Task: estimate the r²SCAN result for LaCo₂GeB (No. 107).
Answer: quadrupole coupling size (Co) 13.9 MHz, highest NQR line (Co) 2.78 MHz, field gradient Vzz (Ge) -1.03 ×10²¹ V/m², field gradient's asymmetry (Ge) 0.00, quadrupole coupling size (Ge) 4.89 MHz and highest NQR line (Ge) 0.815 MHz

Q: What does r²SCAN give for MoRu₆Al₅ (No. 71)?
A: The field gradient Vzz (Mo) is -0.57 ×10²¹ V/m², the field gradient's asymmetry (Mo) is 0.27, the quadrupole coupling size (Mo) is 0.302 MHz and the highest NQR line (Mo) is 0.089 MHz.

Q: What does r²SCAN give for RhRuS₄ (No. 14)?
A: The states at the Fermi level is 0.32 per eV per atom.

Q: What does r²SCAN give for Tm₂CuB₄O₁₀ (No. 14)?
A: The mean phonon frequency (Tm) is 142 cm-1, the mean phonon frequency (Cu) is 218 cm-1, the mean phonon frequency (B) is 826 cm-1 and the mean phonon frequency (O) is 558 cm-1.